Computed values

monoclinic strontium phosphide Sr₃P₁₄ in P2₁/c, No. 14, T = 300 K by r²SCAN => intragranular κ_lat along the a axis (grain size 100 nm) 0.64 W/(m K), grain-interior phonon thermal conductivity parallel to b at 100 nm grain size 0.41 W/(m K), single-grain lattice thermal conductivity κ_l (c axis, 100 nm grain) 0.50 W/(m K)